crystal & space group & case & observed & method & remark & ΔH_f [eV/atom] \\
\hline
Co2Ni3Pt & R-3m & - & - & r2SCAN & - & -0.04 \\
thallium iridate pyrochlore & - & - & - & r2SCAN & - & -0.93 \\
FeTaF6 & #225 & - & - & r2SCAN+rVV10 & - & -2.89 \\
KNa2P3O6N3H3·2H2O & #2 & - & - & r2SCAN & - & -1.51 \\
HfFeSi2 & #71 & - & - & r2SCAN & - & -0.58 \\
CsMnPaSe4 & #11 & - & - & r2SCAN+rVV10 & - & -1.37 \\
ordered Zn0.5Cd0.5N2F2 & #12 & - & - & PBEsol+D3(BJ) & - & -1.48 \\
VAu2 & #71 & - & - & PET-OMat-S (machine-learned potential) & not the ground state; doubtful: it relaxed to a cell whose proportions differ from the given one's by over 8% & -0.02 \\
NaSnICl2 & #11 & - & - & r2SCAN+rVV10 & - & -1.35 \\
Ni3Cu & I4/mmm & - & - & r2SCAN & - & 0.05 \\
Y2Pd3Al5 & #72 & - & - & r2SCAN & - & -0.83 \\
CaPb(CO3)2 & #148 & - & - & r2SCAN & - & -1.95 \\
MnNi6Ga & #187 & - & - & r2SCAN & - & -0.20 \\
Y6PdPtZn4 & #47 & 1:1 superlattice & - & r2SCAN & - & -0.66 \\
AgMg3Zn2 & #38 & - & - & HSE06 & - & -0.09 \\
neodymium oxyselenide (Nd2O2Se) & #164 & - & - & HSE06+D3 & - & -3.26 \\
ZrAgB & #63 & - & - & r2SCAN & - & -0.55 \\
rhenium tetraboride (ReB4) & #194 & - & - & r2SCAN & - & -0.20 \\
cadmium gallium oxide (CdGa2O4) & #74 & - & CdGa2O4 (cubic): formation enthalpy -1355.6 kJ/mol (298 K) & HSE06 & - & -1.60 \\
Sc6Pt2In & #71 & - & - & r2SCAN & - & -0.80 \\
LuAg3Au & #87 & randomly mixed alloy & - & r2SCAN & - & -0.34 \\
Nb3Te0.25Rh0.75 & #223 & randomly mixed alloy & - & r2SCAN & - & -0.27 \\
V2Rh3Si & Cmmm & - & - & r2SCAN & - & -0.58 \\
Ca2Au5Ga3 & Cmc21 & - & - & r2SCAN & - & -0.56 \\